ordered PtGe0.5Si0.5 in P4/mmm; DFT (r2SCAN) (remark: doubtful: the cell is unstable against strain in DFT); elastic constant C11 184.8 GPa; elastic constant C12 149.4 GPa; elastic constant C13 123.0 GPa; elastic constant C33 134.9 GPa; elastic constant C44 -41.57 GPa